{"formula": "cubic CoGaCr4S8", "sg": "F-43m", "xc": "r2SCAN and PBEsol+U", "strongest infrared line [cm-1]": 331, "strongest infrared line's intensity [km/mol]": 2184, "total infrared intensity [km/mol]": 4049, "highest polar longitudinal frequency [cm-1]": 386}
{"formula": "trigonal Ba3ZnNb2O9", "sg": "P-3m1", "xc": "r2SCAN", "strongest infrared line [cm-1]": 133, "strongest infrared line's intensity [km/mol]": 5657, "total infrared intensity [km/mol]": 19267, "highest polar longitudinal frequency [cm-1]": 787}
{"formula": "trigonal Ca4Ta2O9", "sg": "P-3c1", "xc": "r2SCAN", "strongest infrared line [cm-1]": 380, "strongest infrared line's intensity [km/mol]": 2698, "total infrared intensity [km/mol]": 12748, "highest polar longitudinal frequency [cm-1]": 764}
{"formula": "orthorhombic FeOF", "sg": "Pmn21", "xc": "r2SCAN+U and HSE06", "strongest infrared line [cm-1]": 462, "strongest infrared line's intensity [km/mol]": 669, "total infrared intensity [km/mol]": 2174, "highest polar longitudinal frequency [cm-1]": 771}
{"formula": "monoclinic Mg2Ge3O8", "sg": "C2/m", "xc": "r2SCAN", "strongest infrared line [cm-1]": 438, "strongest infrared line's intensity [km/mol]": 2751, "total infrared intensity [km/mol]": 8343, "highest polar longitudinal frequency [cm-1]": 782}
{"formula": "KAs", "sg": "P212121", "xc": "r2SCAN+rVV10 and r2SCAN", "strongest infrared line [cm-1]": 135, "strongest infrared line's intensity [km/mol]": 27.9, "total infrared intensity [km/mol]": 152, "highest polar longitudinal frequency [cm-1]": 217}
{"formula": "tetragonal CaYMo2O8", "sg": "I-4", "xc": "r2SCAN+U and HSE06", "strongest infrared line [cm-1]": 685, "strongest infrared line's intensity [km/mol]": 3280, "total infrared intensity [km/mol]": 11318, "highest polar longitudinal frequency [cm-1]": 887}
{"formula": "Ag2CdSiSe2S2", "sg": "C2", "xc": "r2SCAN", "strongest infrared line [cm-1]": 493, "strongest infrared line's intensity [km/mol]": 599, "total infrared intensity [km/mol]": 2173, "highest polar longitudinal frequency [cm-1]": 519}